First-principles data

formula	symmetry	method	onset of direct absorption at 1 per μm [eV]	computed onset above band gap [eV]	onset of direct absorption at 10 per μm [eV]	direct absorption at 589 nm [per μm]	efficiency of an ideal solar cell 0.5 μm thick by direct absorption [%]
C₁₈H₂₈FeN₁₄O₂Se₂	P1̄	r2SCAN+rVV10 shifted to the HSE06 gap	4.08	0.07	4.92	0.00	0.0